C₃₂H₂₄Br₄N₈O₁₀Zn in P-1, no. 2 by r²SCAN+rVV10 -> E_hull 301 meV/atom, cohesive energy of the solid 5.02 eV per atom, crystal density 2.13 g cm⁻³
C₉H₂₁O₄P in P6₃, no. 173 by r²SCAN+rVV10 -> E_hull 126 meV/atom, cohesive energy of the solid 4.23 eV per atom, crystal density 1.34 g cm⁻³
C₄H₈CdO₆ in P2₁/c, no. 14 by r²SCAN+rVV10 -> E_hull 70 meV/atom, cohesive energy of the solid 4.46 eV per atom, crystal density 2.64 g cm⁻³
NZP-type CsHf₂P₃O₁₂ by r2SCAN -> E_hull 0.0 meV/atom, cohesive energy of the solid 6.20 eV per atom, crystal density 4.86 g cm⁻³, formation energy per atom including spin-orbit coupling -2.996 eV per atom [observed: density = 4.87 g/cm³ (single crystal, directly measured density)]
Ga₉As₈N in P1, no. 1 by r2SCAN -> E_hull 85 meV/atom, cohesive energy of the solid 3.35 eV per atom, crystal density 5.41 g cm⁻³
Al₄C₂SeS in I-4, no. 82 by r2SCAN -> E_hull 8 meV/atom, cohesive energy of the solid 5.02 eV per atom, crystal density 3.19 g cm⁻³
MnCoMg₁₄O₁₆ in Pmmm, no. 47 by r²SCAN+U -> E_hull 8 meV/atom, crystal density 3.90 g cm⁻³
NiLu₂GeO₆ in R-3, no. 148 by r²SCAN+U -> E_hull 99 meV/atom, crystal density 8.84 g cm⁻³
Na2NpSnS4 in P2/m by r2SCAN -> E_hull 37 meV/atom, cohesive energy of the solid 4.09 eV per atom, crystal density 4.65 g cm⁻³, formation energy per atom including spin-orbit coupling -1.385 eV per atom
AuAg₂La₆C in P2₁/c, no. 14 by r2SCAN -> E_hull 59 meV/atom, cohesive energy of the solid 4.34 eV per atom, crystal density 6.95 g cm⁻³, formation energy per atom including spin-orbit coupling -0.310 eV per atom
InBa₂O₃F in P4/nmm, no. 129 by r2SCAN -> E_hull 0.0 meV/atom, cohesive energy of the solid 5.08 eV per atom, crystal density 6.24 g cm⁻³
NaNdS2 in R-3m by r2SCAN (remark: 4f levels left out) -> E_hull 0.0 meV/atom, crystal density 3.93 g cm⁻³
Yb₂TbPrS₆ in P2₁/m, no. 11 by r²SCAN+rVV10 (remark: Two compounds that might be among its lowest competing phases, Pr4Yb11S22 (structure by analogy, space group C2/m, with 37 atoms in its primitive cell) and Tb4Yb11S22 (structure by analogy, space group C2/m, with 37 atoms in its primitive cell), went uncalculated, so the energy above the hull may be too low) -> E_hull 27 meV/atom
Rb3Mn2Cl2F5 in I4/mmm by r²SCAN+U -> E_hull 16 meV/atom, crystal density 3.82 g cm⁻³
NpMgPb₂O₆ in C2/m, no. 12 by r²SCAN+U -> E_hull 23 meV/atom, crystal density 9.17 g cm⁻³
YTiO3F in C2/m by r2SCAN -> E_hull 38 meV/atom, cohesive energy of the solid 6.78 eV per atom, crystal density 4.16 g cm⁻³
ThCs₂Br₆ in Fm-3m, no. 225 by r²SCAN+rVV10 -> E_hull 0.0 meV/atom, cohesive energy of the solid 3.95 eV per atom, crystal density 4.73 g cm⁻³, formation energy per atom including spin-orbit coupling -2.082 eV per atom
Cu2Fe3Sb(PO4)6 in P1 by r²SCAN+U -> E_hull 43 meV/atom, crystal density 3.75 g cm⁻³, formation energy per atom including spin-orbit coupling -2.038 eV per atom
PuOCl₂ in Immm, no. 71 by r²SCAN+rVV10 -> E_hull 93 meV/atom, cohesive energy of the solid 4.91 eV per atom, crystal density 5.85 g cm⁻³, formation energy per atom including spin-orbit coupling -2.642 eV per atom
InKCs₂I₄ in P2/m, no. 10 by r²SCAN+rVV10 -> E_hull 49 meV/atom, cohesive energy of the solid 2.77 eV per atom, crystal density 3.94 g cm⁻³, formation energy per atom including spin-orbit coupling -1.391 eV per atom
Sn₂PbSe₂S in Fmm2, no. 42 by r²SCAN+rVV10 -> E_hull 47 meV/atom, cohesive energy of the solid 3.60 eV per atom, crystal density 6.58 g cm⁻³, formation energy per atom including spin-orbit coupling -0.469 eV per atom
HgRb₂CsF₅ in I4/mcm, no. 140 by r2SCAN -> E_hull 64 meV/atom, cohesive energy of the solid 3.22 eV per atom, crystal density 5.18 g cm⁻³, formation energy per atom including spin-orbit coupling -2.441 eV per atom
CrSeCl in P3m1 by r²SCAN+rVV10 -> E_hull 0.0 meV/atom, cohesive energy of the solid 3.77 eV per atom, crystal density 4.29 g cm⁻³
Mn₃CrP₆O₂₄ in R3, no. 146 by r²SCAN+U -> E_hull 69 meV/atom, crystal density 3.24 g cm⁻³